Calculated properties

1. cubic CsHgCl3: r2SCAN+rVV10 bulk modulus 37 GPa
2. CaScCu2Ga2 (P-3m1, trigonal): DFT-r2SCAN volume per atom 18.5 Å^3/atom
3. InGaSSe (Cm, monoclinic): rev-vdW-DF2 wavenumber of the lowest-lying optical phonon at the Brillouin zone centre (negative if imaginary) 71.03 1/cm
4. Na4Be4AsP3 (I4mm, tetragonal), at 3 GPa: DFT (LDA) computed E_g^dir 1.491 eV
5. Ti5VZn2 (I4/mmm): DFT-r2SCAN bare conduction-electron plasma energy E_p 3.81 eV, lowest bare plasma energy over all polarisations 2.69 eV, lowest bulk plasmon energy 15.90 eV, solar absorptance of an opaque sample 43 %, luminous transmittance of a 10 nm thick film 23 %, hyperbolic spectral bandwidth Δ(ħω) 0.00 eV
6. LiMg2Tl (Fm-3m, cubic), (100) surface plane, a half layer of Mg termination above LiTl: DFT-r2SCAN half the trace of the surface stress tensor (tensile positive) 0.9 N/m
7. stannite Ag2CdSnS4: DFT (LDA) volume per atom 23.1 Å^3/atom
8. C14H15N3O (P21, monoclinic): r2SCAN+rVV10 m_e* at 7° from a 0.96 m_e, conduction-band effective mass at 7° from the normal to the (001) plane 1.3 m_e, electron mass parallel to the b-axis 27 m_e
9. Ni3BeSi2 (P-3m1, trigonal), interstitial hydrogen atom (H_i): DFT-r2SCAN binding energy of a single interstitial H atom -1.43 eV, relaxation volume of one H interstitial 3.4 Å3, H-induced change in net cell magnetic moment (one atom added) 0.00 Bohr magnetons
10. Na3Y2MoO6 (C2/m, monoclinic): r2SCAN+U CBM effective mass 1.50 m_e
11. Na3Fe3Te2O12 (Ia-3d): r2SCAN+rVV10 ΔE_f -1.62 eV per atom
12. Ba2MgSn7 (P-4m2): DFT-r2SCAN ρ × λ (worst axis) 49.7 ×10⁻¹⁶ Ω m²
13. ZrMnPt2 (Pmmm, orthorhombic): MS-B86bl (remark: not the ground state) volume per atom 15.7 Å^3/atom
14. Al4CON2 (I-42m, tetragonal), (101) surface plane, a half layer of O termination above Al, from the bulk band edges: DFT-HSE06 surface electron affinity χ 2.83 eV
15. CaAl2S4 (P-42m, tetragonal): DFT-PBEsol static relative permittivity 7.5
16. C14H16CdN2O6S (C2/c, monoclinic), (001) surface plane, H termination above 2 O, from the bulk band edges: r2SCAN+rVV10 E_vac − E_VBM 6.11 eV
17. Sc4Pd2Cu3 (C2/m, monoclinic): DFT-r2SCAN NN Cu–Cu separation 2.42 Å, minimum Sc–Cu interatomic distance 2.60 Å, minimum Pd–Cu interatomic distance 2.71 Å, minimum Sc–Pd interatomic distance 2.74 Å
18. La2Cu2Ga (C2/m, monoclinic), neutral gallium on the copper site (GaCu), 35-atom cell, chemical potentials of the pure elements: DFT-r2SCAN formation energy E_f -0.72 eV
19. Cd2HgTe3 (P-4m2, tetragonal): DFT-r2SCAN computed E_g 0.54 eV
20. Ba3Sb2S7 (C2/c, monoclinic), antimony vacancy (VSb), at (0.23, 0.03, 0.99), Wyckoff 8f: r2SCAN+rVV10 with HSE06 band edges (remark: further charges may be stable) number of unpaired electrons in the +2 charge state 1, number of unpaired electrons in the +1 charge state 0.00, number of unpaired electrons in the -1 charge state 0.00
21. FeInMoO6 (P21, monoclinic): r2SCAN+U ΔE_f -1.80 eV per atom
22. CaPtAgGa2 (P4/nmm): DFT-r2SCAN reflectance at 450 nm 63 %, reflectance at 550 nm 70 %, reflectance at 633 nm 70 %, reflectance at 650 nm 70 %
23. Mg2NiCu3 (R-3m, rhombohedral): DFT (LDA) volume per atom 13.1 Å^3/atom
24. Ba2Cu2Cd2S5 (C2/m, monoclinic): DFT-r2SCAN elastic stiffness constant C46 1.7 GPa
25. Sc2Pd3Au3 (R32, rhombohedral): DFT-r2SCAN mean Bader basin volume V_Bader of Sc 10.5 Å3, mean Bader basin volume V_Bader of Pd 18.5 Å3, mean Bader basin volume V_Bader of Au 20.7 Å3
26. tetragonal BaMoO4(001)/tetragonal AlGaAs2(001) [zincblende (100)]: r2SCAN+rVV10 ideal work of separation 0.760 J m-2, shortest interatomic distance across the interface 2.10 Å, interface dipole (ID) -1.56 eV
27. Pnma ThSe2(001) on P4/nmm NaMgAs(001), fit 2: r2SCAN+rVV10 ideal work of separation 0.611 J m-2, shortest interatomic distance across the interface 2.63 Å, interface dipole (ID) 2.46 eV
28. Cu2MgSiSe2S2 (C2, monoclinic): DFT-r2SCAN mass per unit volume 4.14 g/cc, E_hull (compound itself excluded from the hull) 22 meV/atom, cohesive energy (E_coh) 3.88 eV per atom
29. TiGa (Pnma): DFT (LDA) volume per atom 14.9 Å^3/atom
30. Rb2AuTaS4 (Fddd): r2SCAN+rVV10 ΔE_f -1.14 eV per atom
31. YNi3Cu2 (P6/mmm): DFT-r2SCAN reflectance at 450 nm 54 %, reflectance at 550 nm 60 %, reflectance at 633 nm 66 %, reflectance at 650 nm 66 %
32. Ta3Mn4Al (P4/mmm, tetragonal): DFT-r2SCAN bare conduction-electron plasma energy E_p 3.57 eV, lowest bare plasma energy over all polarisations 1.67 eV, lowest bulk plasmon energy 20.70 eV, solar absorptance of an opaque sample 43 %, luminous transmittance of a 10 nm thick film 17 %, hyperbolic spectral bandwidth Δ(ħω) 0.00 eV